LAK run on Zn₄Cd₂S₅Te (P3, No. 143), (0001) in-plane biaxial strain of -4.5%, no out-of-plane cell relaxation finished: computed minimum direct band gap = 2.688 eV